{"compound": "Cd3Zn3S2SeTe3", "space_group": "Cm", "method": "LDA+U", "remark": "doubtful: it includes the strain energy of another functional's geometry", "energy of mixing from Cd6S2SeTe3 and Zn6S2SeTe3 in the Cm structure [meV/atom]": 1.583}